Calculated properties

Task: estimate the r²SCAN+rVV10 result for Sn₃TiO₅ [P2₁/c, no. 14].
Answer: unit cell volume (72 atoms) 1203 Å³ and volume per atom 16.71 Å³

Q: What does r²SCAN give for CrMo₃Ta₂N₆ [C2/m, no. 12]?
A: The unit-cell volume is 240.4 Å³ and the number of formula units Z is 2.

Q: What does r²SCAN+rVV10 give for KOH [R3m, no. 160]?
A: The unit cell volume (hexagonal axes) is 128.3 Å³ and the number of formula units Z is 3.

Q: What does r²SCAN give for RuLiF₆ [P312, no. 149]?
A: The cell volume (Z = 1) is 94.30 Å³.

Q: What does r²SCAN give for Sn₂Au₃Rb [C2/c, no. 15]?
A: The cell volume V (24 atoms) is 689.5 Å³.

Task: estimate the PBE result for ScCe₂B₄ [R3̄m, no. 166].
Answer: unit cell volume (hexagonal axes, 21 atoms) 292.9 Å³

Task: estimate the r²SCAN result for C15 Laves phase Pd₂Ba.
Answer: unit-cell volume (24 atoms) 515.4 Å³ and volume per atom 21.48 Å³

Task: estimate the PBE result for Al₃W₂ [I4/mmm, no. 139].
Answer: unit cell volume 155.9 Å³ and number of formula units Z 2

Q: What does r²SCAN give for GaSb2O6 [P42/mnm]?
A: The cell volume (18 atoms) is 210.4 Å³.

Q: What does r²SCAN give for Bi₄Ga₄CdTe [R3m, no. 160]?
A: The volume of the conventional unit cell (hexagonal axes) is 980.8 Å³, the number of formula units Z is 3 and the volume per atom is 32.69 Å³.

Q: What does r²SCAN give for Pd₆MnTa [P6̄m2, no. 187]?
A: The conventional cell volume (Z = 1) is 120.2 Å³.

Task: estimate the PBEsol result for InB₃P₂Sb₂ [Cmm2, no. 35].
Answer: volume of the conventional unit cell (16 atoms) 292.8 Å³

Q: What does r²SCAN give for KIF [I4/mmm, no. 139]?
A: The volume of the conventional unit cell is 334.4 Å³ and the number of atoms in the cell is 12.

Q: What does MACE-MPA-0 (machine-learned potential) give for Li₃SbO₄ [I4/mmm, no. 139]?
A: The volume of the unit cell is 153.4 Å³ and the number of atoms in the cell is 16.

Task: estimate the LDA result for VCu₃Se₄ [P4̄3m, no. 215].
Answer: volume of the unit cell (8 atoms) 161.1 Å³

Task: estimate the r²SCAN+rVV10 result for GeTe [P2₁2₁2₁, no. 19] (remark: doubtful: it relaxed to a cell whose proportions differ from the given one's by over 8%).
Answer: cell volume V 490.8 Å³ and number of atoms in the cell 16

Task: estimate the PBEsol result for Bi₃Pt₃K₂ [P6₃/mcm, no. 193].
Answer: unit cell volume 555.0 Å³ and number of formula units Z 2

Task: estimate the PBEsol+D3(BJ) result for InSb [P4/mmm, no. 123].
Answer: cell volume V 53.04 Å³, number of atoms in the cell 2 and volume per atom 26.52 Å³

Q: What does HSE06 give for Rb₂CdSe₂O₆ [R3̄m, no. 166]?
A: The unit-cell volume (hexagonal axes) is 576.2 Å³ and the number of atoms in the cell is 33.

Task: estimate the r²SCAN result for Zr₁₀Cu₄Y₅N₂₀ [C2/m, no. 12].
Answer: unit cell volume 1083 Å³ and number of formula units Z 2

Task: estimate the LDA result for Rh₂LaGe₂ [I4/mmm, no. 139].
Answer: volume of the unit cell 178.5 Å³ and number of formula units Z 2

Task: estimate the r²SCAN result for ScGe [Pnma].
Answer: conventional cell volume 152.3 Å³, number of formula units Z 4 and volume per atom 19.04 Å³

Task: estimate the PBE result for PbSnSeTe [P4/mmm].
Answer: volume of the conventional unit cell (Z = 1) 128.9 Å³

Q: What does r²SCAN+rVV10 give for TaInS₂ [P3̄m1, no. 164]?
A: The volume of the unit cell (Z = 2) is 165.8 Å³.